Computed values

crystal, symmetry, method, unit cell volume [Å³], number of formula units Z
BaSrZr2O6, P4/mmm, PET-OMAD-S (machine-learned potential), 143.5, 1